Calculated properties

Ru$_2$SrBaO$_6$ in Amm2 / DFT-PBEsol / volume of the conventional unit cell (20 atoms) 248.9 Å³
AlB3P4 in R3m / PET-MAD-S 1.6 (machine-learned potential) / volume of the conventional unit cell (hexagonal axes, Z = 3) 324.3 Å³ / volume per atom 13.51 Å³
InNaO$_2$ in R$\bar{3}$m / DFT-r2SCAN / volume of the conventional unit cell (hexagonal axes) 148.4 Å³ / number of formula units Z 3
Al$_3$Ga$_3$Na$_6$Te$_4$O$_{24}$ in I$\bar{4}$3d / DFT-r2SCAN / volume of the conventional unit cell 1854 Å³ / number of formula units Z 4 / volume per atom 11.59 Å³
Ag$_3$Zr$_2$ in P4/nmm / DFT-r2SCAN / volume of the conventional unit cell 193.4 Å³ / number of formula units Z 2 / volume per atom 19.34 Å³
HfAuIn in F-43m / DFT (LDA) / volume of the conventional unit cell (Z = 4) 251.9 Å³ / volume per atom 20.99 Å³
AlBNP in Pmc2$_1$ / DFT-PBEsol / volume of the conventional unit cell 92.15 Å³ / number of atoms in the cell 8
RuTeSe in P2/m / DFT-r2SCAN / volume of the conventional unit cell 125.8 Å³ / number of atoms in the cell 6 / volume per atom 20.96 Å³
CsLiMgTe2 in I-4m2 / DFT-PBEsol / volume of the conventional unit cell 324.5 Å³ / number of atoms in the cell 10 / volume per atom 32.45 Å³
IrPTe in Pbca / PET-MAD-S 1.6 (machine-learned potential) / volume of the conventional unit cell (Z = 8) 455.0 Å³
Pb$_4$Zn$_4$CoSc$_2$ in Pmm2 / SevenNet-l3i5 (machine-learned potential) / volume of the conventional unit cell (Z = 1) 232.0 Å³ / volume per atom 21.09 Å³
Sc2Mn4SiP2 in Amm2 / DFT-r2SCAN / volume of the conventional unit cell (18 atoms) 268.7 Å³
Zn$_2$GdSiGe in P4/nmm / DFT-PBEsol / volume of the conventional unit cell (Z = 2) 176.8 Å³
PdPtLa$_2$P$_2$ in P$\bar{6}$m2 / DFT-PBEsol / volume of the conventional unit cell 122.9 Å³ / number of atoms in the cell 6
Bi$_2$CdBa in I4/mmm / r²SCAN+rVV10 / volume of the conventional unit cell 534.9 Å³ / number of formula units Z 4
CsSb in P6$_3$/mmc / DFT-PBEsol / volume of the conventional unit cell (4 atoms) 271.9 Å³ / volume per atom 67.97 Å³